TiRh<sub>5</sub>Ni<sub>2</sub> in I4/mmm by GGA-PBEsol => volume of the unit cell 207.7 Å³, number of atoms in the cell 16
AgSe in Pnma by GGA-PBE => volume of the unit cell 746.2 Å³, number of atoms in the cell 32
Ga₂SSeTe in Cc by GGA-PBEsol => volume of the unit cell 522.4 Å³, number of formula units Z 4
Na2AgAuPb2Se4 in P-1 by GGA-PBEsol => volume of the unit cell (10 atoms) 266.2 Å³
NaPbSb in P6<sub>3</sub>mc by AM05 => volume of the unit cell (Z = 2) 193.5 Å³
Hf3Zn4Ga4 in Immm by r2SCAN meta-GGA => volume of the unit cell 359.3 Å³, number of formula units Z 2
CuBiO<sub>2</sub> in C2/m by r2SCAN+D3(BJ) => volume of the unit cell 269.4 Å³, number of formula units Z 4
Zn<sub>3</sub>CoSe<sub>4</sub> in Pmc2<sub>1</sub> by r2SCAN meta-GGA => volume of the unit cell (Z = 2) 358.7 Å³
Ba<sub>2</sub>BiAsO<sub>2</sub>Te<sub>3</sub> in Cm by r2SCAN meta-GGA => volume of the unit cell 530.6 Å³, number of atoms in the cell 18, volume per atom 29.48 Å³
YCu5 in F-43m by SOGGA => volume of the unit cell 330.4 Å³, number of atoms in the cell 24
Zr2V2C3 in C2/m by r2SCAN meta-GGA => volume of the unit cell (14 atoms) 173.9 Å³, volume per atom 12.42 Å³
zinc-blende indium antimonide in F-43m by PBEsol+D3(BJ) => volume of the unit cell 272.1 Å³, number of formula units Z 4, volume per atom 34.02 Å³